Simulation summary

(PHI3)(PO2I2) in P1, element: I; r2SCAN meta-GGA; main component Vzz of the iodine EFG tensor 130.04 10²¹ V/m²; ηQ(I) 0.03; ¹²⁷I quadrupolar coupling constant CQ 2163.3 MHz; highest ¹²⁷I nuclear quadrupole resonance (NQR) frequency 648.8 MHz
MgSeI6 in P312; r2SCAN meta-GGA; main component Vzz of the iodine EFG tensor 70.42 10²¹ V/m²; ηQ(I) 0.46; ¹²⁷I quadrupolar coupling constant CQ 1171.5 MHz